We ran PBE0 on the (V_Sn + H_i) complex in rutile SnO2 in P4_2/mnm, no. 136 (remark: the host may rearrange around v_Sn–H_i(0); v_Sn–H_i can rearrange into a lower defect) and found that its transition level above valence band (0/-2) is 2.28 eV.
We ran r2SCAN+rVV10 with HSE06 band edges on interstitial Hg in HgZnSe2 in I-42d (remark: further charges may be stable) and found that its transition level above valence band (+2/+1) is 0.98 eV, its transition level below conduction band (+2/+1) is 0.02 eV, its transition level above valence band (+1/0) is 1.00 eV and its transition level below conduction band (+1/0) is 0.00 eV.
When a V_Mg center in orthorhombic ordered MgSn0.5Ge0.5N2 in Pmn2_1, no. 31 is calculated with DD-RSH-CAM, the transition level above valence band (+4/+3) is 0.51 eV and the transition level below conduction band (+4/+3) is 2.78 eV.
We ran DFT-HSE06 on C on P's site in Ga4AsP3 in P-43m and found that its transition level above valence band (0/-1) is 0.05 eV and its transition level below conduction band (0/-1) is 1.89 eV.
We ran DFT-HSE06 on N on O's site in cubic Sc2O3 in Ia-3 (remark: further charges may be stable) and found that its transition level above valence band (0/-1) is 2.21 eV and its transition level below conduction band (0/-1) is 3.50 eV.
When a H_i center in orthorhombic Ge2ON2 in Cmc2_1, no. 36 is calculated with DFT-HSE06, the transition level above valence band (+1/-1) is 3.83 eV and the transition level below conduction band (+1/-1) is 0.60 eV.
When Mg on B's site next to a vacancy of B in BN in F-43m is calculated with DFT-r2SCAN (remark: Mg_B–v_B(-4) may not be converged; Mg_B–v_B can rearrange into a lower defect), the transition level above valence band (-3/-4) is 4.48 eV.
We ran r2SCAN with HSE06 band edges on a Fe_Te center in chekhovichite (Bi2Te2O5(TeO3)2) (on the 4e position, fractional coordinates 0.04, 0.16, 0.25) (remark: further charges may be stable) and found that its transition level above valence band (+4/0) is 0.93 eV, its transition level below conduction band (+4/0) is 3.14 eV, its transition level above valence band (0/-1) is 1.51 eV, its transition level below conduction band (0/-1) is 2.56 eV, its transition level above valence band (-1/-2) is 2.30 eV and its transition level below conduction band (-1/-2) is 1.77 eV.